Compound	Symmetry	Case	Method	Strain along the (0001) plane normal [%]
3R-niobium(IV) selenide	-	+0.5% biaxial strain in the (0001) plane	r2SCAN+D3(BJ)	-0.213
Ag2CeN2	#164	-2.4% biaxial strain in the (0001) plane	r2SCAN	3.677
Sc2TeS	#194	-1.2% biaxial strain in the (0001) plane	r2SCAN	0.928
NiCN2	R-3m	-3% biaxial strain in the (0001) plane	HSE06	1.286